Q: What does r2SCAN meta-GGA give for Al1 Cu4 Sc1 [F-43m]?
A: The mean Bader basin volume (Sc) is 10.7 Å³, the mean Bader basin volume (Cu) is 14.2 Å³ and the mean Bader basin volume (Al) is 14.2 Å³.

Task: estimate the r2SCAN+rVV10 result for Bi2 Mg1 Rb2 Yb1 [P-4m2].
Answer: mean Bader basin volume (Rb) 33.4 Å³, mean Bader basin volume (Yb) 20.7 Å³, mean Bader basin volume (Mg) 10.4 Å³ and mean Bader basin volume (Bi) 65.2 Å³

Task: estimate the r2SCAN meta-GGA result for F6 Ir1 Sr1 [R-3].
Answer: mean Bader basin volume (Sr) 17.9 Å³, mean Bader basin volume (Ir) 12.2 Å³ and mean Bader basin volume (F) 16.1 Å³

Task: estimate the r2SCAN meta-GGA result for N1 Si3 Zr5 [P6_3/mcm].
Answer: mean Bader basin volume (Zr) 14.2 Å³, mean Bader basin volume (Si) 23.2 Å³ and mean Bader basin volume (N) 12.1 Å³

Task: estimate the r2SCAN+rVV10 result for NaLiY2Cl8 [Cmmm].
Answer: mean Bader basin volume (Na) 9.0 Å³, mean Bader basin volume (Li) 3.9 Å³, mean Bader basin volume (Y) 14.0 Å³ and mean Bader basin volume (Cl) 33.8 Å³

Q: What does r2SCAN meta-GGA give for Ag1 F11 Nb2 [Ibam]?
A: The mean Bader basin volume (Ag) is 18.5 Å³, the mean Bader basin volume (Nb) is 8.7 Å³ and the mean Bader basin volume (F) is 14.6 Å³.

Task: estimate the r2SCAN meta-GGA result for Ga2 O9 Sr3 Ta1 [P-3m1].
Answer: mean Bader basin volume (Sr) 15.7 Å³, mean Bader basin volume (Ga) 6.6 Å³, mean Bader basin volume (Ta) 8.6 Å³ and mean Bader basin volume (O) 12.6 Å³

Task: estimate the r2SCAN meta-GGA result for NpNi4Au [F-43m].
Answer: mean Bader basin volume (Np) 17.4 Å³, mean Bader basin volume (Ni) 11.8 Å³ and mean Bader basin volume (Au) 18.8 Å³